First-principles data

Within DFT-r2SCAN, tetragonal Hf6 Ru1 Zn1 in I4/mmm, tetragonal is found to have a quadrupole coupling size (Zn) of 8.73 MHz and a highest NQR line (Zn) of 2.62 MHz.
Within DFT-r2SCAN, tetragonal La2 Pd2 Pt5 Sb1 in P4/mbm, tetragonal is found to have a quadrupole coupling size (Pd) of 225 MHz, a highest NQR line (Pd) of 65.0 MHz, a field gradient Vzz (Sb) of 13.6 ×10²¹ V/m², a field gradient's asymmetry (Sb) of 0.00, a quadrupole coupling size (Sb) of 179 MHz and a highest NQR line (Sb) of 53.6 MHz.
trigonal Br18 Cs1 Er1 Ta6 in P-31c, trigonal was studied in r²SCAN+rVV10, where its quadrupole coupling size (Ta) equals 375 MHz and its highest NQR line (Ta) equals 79.9 MHz.
tetragonal Ba1 Ni1 S2 in P4/nmm, tetragonal was studied in DFT-r2SCAN, where its quadrupole coupling size (Ni) equals 3.65 MHz and its highest NQR line (Ni) equals 2.01 MHz.
tetragonal Ca1 Hf1 Pd6 in P4/mmm, tetragonal was studied in DFT-r2SCAN, where its quadrupole coupling size (Hf) equals 127 MHz and its highest NQR line (Hf) equals 27.2 MHz.
Within r²SCAN+rVV10, monoclinic Bi1 Ca4 I2 Sb1 in P2/m, monoclinic is found to have a quadrupole coupling size (Sb) of 67.6 MHz and a highest NQR line (Sb) of 20.2 MHz.
Within r²SCAN+rVV10, rhombohedral Ag1 Cl1 S1 Sr1 in R-3m, rhombohedral is found to have a quadrupole coupling size (Cl) of 1.78 MHz and a highest NQR line (Cl) of 0.888 MHz.
Within r²SCAN+rVV10, C7H7BrN2O in P-1 is found to have a quadrupole coupling size (Br) of 35.7 MHz and a highest NQR line (Br) of 18.9 MHz.
Within r²SCAN+U, KNiP3O9 in R3 is found to have a quadrupole coupling size (Ni) of 0.550 MHz, a highest NQR line (Ni) of 0.275 MHz, a field gradient Vzz (P) of -8.20 ×10²¹ V/m² and a field gradient's asymmetry (P) of 0.47.
orthorhombic Cs1 K1 Pt1 Se2 in Imm2, orthorhombic was studied in r²SCAN+rVV10, where its quadrupole coupling size (K) equals 2.11 MHz, its highest NQR line (K) equals 1.18 MHz, its field gradient Vzz (Se) equals -23.6 ×10²¹ V/m² and its field gradient's asymmetry (Se) equals 0.43.
Ca2InGa in P4/mmm was studied in DFT-r2SCAN, where its quadrupole coupling size (In) equals 8.84 MHz, its highest NQR line (In) equals 1.47 MHz, its field gradient Vzz (Ga) equals -0.29 ×10²¹ V/m², its field gradient's asymmetry (Ga) equals 0.00, its quadrupole coupling size (Ga) equals 1.18 MHz and its highest NQR line (Ga) equals 0.590 MHz.
monoclinic Cr2 Ni1 Se4 in C2/m, monoclinic was studied in DFT-r2SCAN, where its quadrupole coupling size (Cr) equals 3.22 MHz and its highest NQR line (Cr) equals 1.61 MHz.
Ti2V3Co in R-3m was studied in DFT-r2SCAN, where its quadrupole coupling size (V) equals 1.16 MHz, its highest NQR line (V) equals 0.242 MHz, its field gradient Vzz (Co) equals -1.60 ×10²¹ V/m², its field gradient's asymmetry (Co) equals 0.00, its quadrupole coupling size (Co) equals 16.3 MHz and its highest NQR line (Co) equals 3.49 MHz.
Within DFT-r2SCAN, tetragonal ordered BaPd2In0.5Ga1.5 in P-4m2, tetragonal is found to have a quadrupole coupling size (In) of 37.2 MHz and a highest NQR line (In) of 6.20 MHz.
SbHSF10 in P21/c was studied in r²SCAN+rVV10, where its quadrupole coupling size (H) equals 0.259 MHz, its highest NQR line (H) equals 0.195 MHz, its field gradient Vzz (S) equals -23.1 ×10²¹ V/m², its field gradient's asymmetry (S) equals 0.01, its quadrupole coupling size (S) equals 38.7 MHz and its highest NQR line (S) equals 19.3 MHz.
hexagonal C2 Ga1 Hf4 Zn1 in P-6m2, hexagonal was studied in DFT-r2SCAN, where its quadrupole coupling size (Ga) equals 69.1 MHz, its highest NQR line (Ga) equals 34.5 MHz, its field gradient Vzz (C) equals 0.24 ×10²¹ V/m² and its field gradient's asymmetry (C) equals 0.00.